| Compound | Symmetry | Method | Result |
|---|---|---|---|
| V₁₀NiPt | P1̄, no. 2 | HSE12 | cell volume V (Z = 1) 154.0 Å³ |
| KCu3S2 | C2/m | HSE06+D3 | cell volume V (24 atoms) 403.9 Å³ |